{"formula": "bismuth monotelluride", "sg": "P4/mmm, #123", "xc": "GGA-PBEsol", "unit cell volume [Å³]": 64.77, "number of formula units Z": 1, "volume per atom [Å³]": 32.39}
{"formula": "face-centered cubic metallic rhodium", "xc": "GGA-PBE", "unit cell volume [Å³]": 56.81, "number of atoms in the cell": 4, "volume per atom [Å³]": 14.20}
{"formula": "cubic perovskite lead metagermanate", "xc": "r²SCAN", "unit cell volume [Å³]": 56.84, "number of atoms in the cell": 5, "volume per atom [Å³]": 11.37}
{"formula": "In2SbAs", "sg": "P-4m2, #115", "xc": "GGA-PBE", "unit cell volume [Å³]": 133.9, "number of atoms in the cell": 4}
{"formula": "La2Ni3Si2", "sg": "C2/m", "xc": "GGA-PBEsol", "unit cell volume (Z = 2) [Å³]": 242.4}
{"formula": "MgSnO2", "sg": "Ama2", "xc": "GGA-PBEsol", "unit cell volume [Å³]": 535.7, "number of formula units Z": 8, "volume per atom [Å³]": 16.74}
{"formula": "TiVSi4", "sg": "F222", "xc": "SevenNet-0 (machine-learned potential)", "unit cell volume [Å³]": 323.7, "number of atoms in the cell": 24}
{"formula": "LiBa3Pu2O9", "sg": "Cm, #8", "xc": "r²SCAN", "unit cell volume (30 atoms) [Å³]": 463.8}
{"formula": "B4PN3", "sg": "Cm, #8", "xc": "GFN1-xTB (tight binding)", "unit cell volume [Å³]": 118.8, "number of atoms in the cell": 16, "volume per atom [Å³]": 7.425}
{"formula": "Ge11C", "sg": "P3m1, #156", "xc": "HSE", "unit cell volume (12 atoms) [Å³]": 253.1, "volume per atom [Å³]": 21.09}
{"formula": "Nb2MnFe3Si3", "sg": "Ima2", "xc": "GGA-PBE", "unit cell volume (36 atoms) [Å³]": 474.5}
{"formula": "ZrSi", "sg": "Fm-3m", "xc": "r²SCAN+rVV10", "unit cell volume (8 atoms) [Å³]": 156.8}
{"formula": "Mg2Sn3O8", "sg": "C2/m", "xc": "r²SCAN", "unit cell volume (26 atoms) [Å³]": 323.3}
{"formula": "CdIn4Sb4S", "sg": "R3m", "xc": "r²SCAN+rVV10", "unit cell volume (hexagonal axes) [Å³]": 986.1, "number of formula units Z": 3}
{"formula": "antifluorite diberyllium boride", "sg": "Fm-3m, #225", "xc": "GGA-PBEsol", "unit cell volume [Å³]": 94.62, "number of atoms in the cell": 12}
{"formula": "BaTaS3", "sg": "P6_3/mmc, #194", "xc": "r²SCAN", "unit cell volume [Å³]": 236.7, "number of formula units Z": 2, "volume per atom [Å³]": 23.67}
{"formula": "Li2PbMnBr6", "sg": "R3, #146", "xc": "r²SCAN+U+rVV10", "unit cell volume (hexagonal axes) [Å³]": 799.2, "number of formula units Z": 3}
{"formula": "Mo5SiP2", "sg": "Immm, #71", "xc": "r²SCAN", "unit cell volume [Å³]": 234.7, "number of formula units Z": 2}
{"formula": "C34H54Se2", "sg": "P-1, #2", "xc": "r²SCAN+D3(BJ)", "remark": "doubtful: the cell isn't fully relaxed", "unit cell volume [Å³]": 739.0, "number of formula units Z": 1, "volume per atom [Å³]": 8.211}
{"formula": "tricobalt boride", "sg": "Pnma, #62", "xc": "r²SCAN", "unit cell volume [Å³]": 147.8, "number of atoms in the cell": 16, "volume per atom [Å³]": 9.240}
{"formula": "spinel iron thiochromite", "xc": "OFR2", "unit cell volume [Å³]": 952.0, "number of atoms in the cell": 56}
{"formula": "MoTa2W3", "sg": "P2/m, #10", "xc": "BEEF-vdW", "unit cell volume [Å³]": 100.3, "number of atoms in the cell": 6}
{"formula": "RbTaBr3", "sg": "P63/mmc", "xc": "r²SCAN", "unit cell volume (Z = 2) [Å³]": 301.5, "volume per atom [Å³]": 30.15}
{"formula": "Mn3Pb", "sg": "Cmcm, #63", "xc": "r²SCAN", "unit cell volume [Å³]": 290.1, "number of atoms in the cell": 16}